DFT results

CsRb2K3F6 [C2/m]; r2SCAN meta-GGA; convex hull distance ΔE_hull: 15 meV/atom; E_coh per atom: 3.72 eV atom⁻¹; ρ: 3.47 g cm⁻³
Pd5CuGa6 [Cmmm]; r2SCAN meta-GGA; ρλ along the worst axis: 13.4 ×10⁻¹⁶ Ω m²
Ta2VSb [Ama2]; r2SCAN meta-GGA (remark: metallic, and in good metals electrons carry most of the heat); bulk-to-shear modulus ratio: 2.16; longitudinal speed of sound: 4.92 km/s; transverse sound velocity: 2.63 km/s; Debye sound velocity vD: 2.94 km/s; Debye temperature θD: 339 K; κL,min: 0.85 W m⁻¹ K⁻¹
SnCd4Se5 [I-4]; DFT (PBEsol); volume per atom: 29.8 Å³/atom